La2CeP3 (P-3m1) by r2SCAN+rVV10 -> energy above hull 0.0 meV/atom, cohesive energy 5.70 eV/atom, states at Fermi level 0.60 per eV per atom, unenhanced Sommerfeld coefficient 8.52 mJ/(mol K²), density 5.25 g/cm³